Simulation summary

| Crystal | Space group | Method | Calculated band gap [eV] |
|---|---|---|---|
| InAlAsSb | Pmmn | GGA-PBEsol | 0.00 |
| Co2MnV3(PO4)6 | P1 | HSE | 1.61 |